First-principles data

Q: What does r²SCAN give for intermetallic CrPdAl2 (P4/mmm)?
A: The energy above the convex hull is 59 meV/atom, the cohesive energy is 4.21 eV/atom, the DOS(EF) is 0.25 per eV per atom, the Sommerfeld constant without mass enhancement is 2.40 mJ/(mol K²) and the mass per unit volume is 6.10 g/cm3.

Task: estimate the r²SCAN result for intermetallic Pd4Zn3Al2 (C2/m).
Answer: energy above the convex hull 38 meV/atom, cohesive energy 3.77 eV/atom, DOS(EF) 0.26 per eV per atom, Sommerfeld constant without mass enhancement 5.58 mJ/(mol K²) and mass per unit volume 8.84 g/cm3